Calculated properties

r2SCAN+rVV10 gives the (0001) surface of Ge2Te3 in P-31m (ending in 3 Te over Ge) a cleavage energy of 22.0 meV/Å² and a tensile surface stress averaged over directions of 0.1 N/m.

r2SCAN+rVV10 predicts that a (001)-oriented surface of SiS2 in P21/c, no. 14 (2 S termination above S) has a cleavage energy of 11.7 meV/Å² and a tensile surface stress averaged over directions of -0.1 N/m.